Computed values

Calculations on Fm-3m YP(100) on Fm-3m NbN(100) with r²SCAN+rVV10 yield an ideal work of separation of 1.21 J/m², a smallest cross-interface atomic separation of 2.47 angstrom and a contact potential difference (CPD) of 0.91 eV.

With r²SCAN, we obtain for Pd2AuSb [Fm-3m] an optical reflectivity R at 450 nm of 56 %, an optical reflectivity R at 550 nm of 55 %, an optical reflectivity R at 633 nm of 49 % and an optical reflectivity R at 650 nm of 49 %.